DFT results

r2SCAN's bands fitted to HSE06's (with spin-orbit coupling) predicts that Ba2ZnN2 in I4/mmm has an E$_g$ used (HSE06+SOC) of 1.27 eV.